DFT results

r²SCAN+rVV10 predicts that CsMnIO6 (space group #149) has a shear elastic modulus of 29 GPa and a Young's modulus E of 75 GPa.
r²SCAN+rVV10 gives Zn(NH3)CN2 (space group #19) a shear elastic modulus of 10.5 GPa and a Young's modulus E of 27.5 GPa.
r2SCAN gives HfRhGa5 (space group #123) a shear elastic modulus of 49 GPa and a Young's modulus E of 129 GPa.
PBE predicts that Sc4Ni3Be3Si2 (space group Amm2) has a shear elastic modulus of 75 GPa and a Young's modulus E of 187 GPa.
r2SCAN predicts that LaIrGe (space group #62) (no spin) has a shear elastic modulus of 57 GPa and a Young's modulus E of 146 GPa.
r2SCAN predicts that normal spinel Li2ZnCl4 has a shear elastic modulus of 17.6 GPa and a Young's modulus E of 45 GPa.
r²SCAN+rVV10 gives Cu2GaTe2I (space group I-4m2) a shear elastic modulus of 22.9 GPa and a Young's modulus E of 60 GPa.
r2SCAN predicts that Li2TiVO4 (space group #119) has a shear elastic modulus of 118 GPa and a Young's modulus E of 285 GPa.
r2SCAN predicts that TaZn2 (space group #194) has a shear elastic modulus of 105 GPa and a Young's modulus E of 260 GPa.
r²SCAN+rVV10 predicts that TlPbCuO2 (space group #2) has a shear elastic modulus of 11 GPa and a Young's modulus E of 28 GPa.
r2SCAN gives HgZrV2O8 (space group I-4) a shear elastic modulus of 47 GPa and a Young's modulus E of 129 GPa.
r2SCAN predicts that YbNbN2 (space group #166) has a shear elastic modulus of 157.8 GPa and a Young's modulus E of 387 GPa.